Calculated properties

| Compound | Symmetry | Theory | Average DOS within approximately ±0.4 eV of the Fermi level [states/eV per atom] |
|---|---|---|---|
| L12 HfPt3 | Pm-3m | MS-PBEl | 0.097 |
| scandium antimonide | P63/mmc, No. 194 | rVV10 | 0.255 |